Computed values

Formula & Space group & Method & Result \\
\hline
Ti3Pd2Al3 & Immm & DFT (r2SCAN) & DOS at the Fermi level 0.52 per eV per atom \\
WMg3N4 & Pm & G0W0@r²SCAN & calculated G0W0 band gap 4.77 eV \\